Computed values

1. ErBi2O4I (No. 123): BSE on r²SCAN linear dichroism at the O 1s absorption edge 1.12 Mb, E_CBM − E_peak for the first O K-edge XANES peak (BSE) -0.9 eV